Calculated properties

formula  space group  theory  remark  result
SrZnOS  #186  r2SCAN  signs depend on the cell's orientation  r33 (electronic contribution) 1.07 pm/V; r13 (electronic contribution) 0.03 pm/V; r51 (electronic contribution) 0.03 pm/V
SrGaAsO  #186  r2SCAN  signs depend on the cell's orientation  r33 (electronic contribution) 1.16 pm/V; r51 (electronic contribution) 0.38 pm/V; r13 (electronic contribution) 0.22 pm/V
Bi12SnO20  I23  r2SCAN  signs depend on the cell's orientation  r41 (electronic contribution) 0.38 pm/V
Ca$_{3}$ZnAl$_{4}$O$_{10}$  #29  r2SCAN  signs depend on the cell's orientation  r33 (electronic contribution) 0.01 pm/V; r51 (electronic contribution) -0.01 pm/V; r13 (electronic contribution) -0.01 pm/V; r23 (electronic contribution) -0.04 pm/V; r42 (electronic contribution) -0.04 pm/V
SrCaAl2Si2N6  P1  r2SCAN  signs depend on the cell's orientation  r11 (electronic contribution) -0.68 pm/V; r13 (electronic contribution) -0.14 pm/V; r31 (electronic contribution) 0.21 pm/V; r51 (electronic contribution) -0.14 pm/V; r53 (electronic contribution) 0.21 pm/V; r52 (electronic contribution) 0.03 pm/V
Ag$_{2}$CuVTe$_{4}$  #111  r2SCAN and r2SCAN+rVV10  signs depend on the cell's orientation  r41 (electronic contribution) -0.41 pm/V; r63 (electronic contribution) -0.46 pm/V
Ag$_{3}$(SO$_{4}$)F  #215  r2SCAN  signs depend on the cell's orientation  r41 (electronic contribution) -0.16 pm/V
Zn$_{4}$P$_{6}$ON$_{12}$  #217  r2SCAN  signs depend on the cell's orientation  r41 (electronic contribution) -0.68 pm/V
NaBaP  P-62m  r2SCAN and r2SCAN+rVV10  signs depend on the cell's orientation  r11 (electronic contribution) -2.91 pm/V
MgIn$_{2}$Te$_{4}$  #111  r2SCAN and r2SCAN+rVV10  signs depend on the cell's orientation  r41 (electronic contribution) -4.78 pm/V; r63 (electronic contribution) -4.62 pm/V
ordered Hg$_{0.5}$Zn$_{0.5}$S  #33  r2SCAN  signs depend on the cell's orientation  r33 (electronic contribution) 3.13 pm/V; r23 (electronic contribution) -1.76 pm/V; r51 (electronic contribution) -1.23 pm/V; r42 (electronic contribution) -1.74 pm/V; r13 (electronic contribution) -1.28 pm/V
Ba$_{2}$MgSbAs  #36  r2SCAN and r2SCAN+rVV10  signs depend on the cell's orientation  r23 (electronic contribution) 1.02 pm/V; r42 (electronic contribution) 0.99 pm/V; r33 (electronic contribution) -0.50 pm/V; r13 (electronic contribution) -0.07 pm/V; r51 (electronic contribution) -0.07 pm/V